Simulation summary

[r2SCAN meta-GGA] Li4Pu3ZrSe8 in R-3m: formation energy = -1.69 eV atom⁻¹
[r2SCAN meta-GGA] MnAsTe2 in #166, superlattice, 4/4 stacking (remark: doubtful: it includes the strain energy of another functional's geometry): formation energy = -0.13 eV atom⁻¹